HSE06 predicts that Bi in place of Si at the interface of NiSi(001) on Si(001) (1.12×10¹⁴ per cm²) (remark: the contact is strongly strained; the reference site may not be converged; a lone dopant may differ; an idealized interface; the same calculation in r2SCAN failed its lab check) has a solute segregation energy ΔE_seg referenced to a bulk-like site in Si of -1.47 eV, an impurity segregation energy (interface minus bulk NiSi) of -2.27 eV and a site energy inside NiSi with respect to that inside Si of 0.80 eV. r²SCAN gives beryllium substituted for aluminum or indium at the interface between In0.5Al0.5As and the InP(001) substrate (0.72×10¹⁴ per cm²) an impurity segregation energy (interface minus bulk InP) of -0.04 eV and an impurity segregation energy (interface minus bulk In0.5Al0.5As) of -0.04 eV. r²SCAN gives C49-TiSi2(021)/Si(110):Cu_i (interface site) (0.6×10¹⁴ per cm²) (remark: another sort of site lies lower; the contact is strongly strained; an idealized interface; this method failed its lab check) a solute segregation energy ΔE_seg referenced to a bulk-like site in Si of -1.93 eV and a dopant energy at the interface minus that in bulk C49-TiSi2 of -1.45 eV.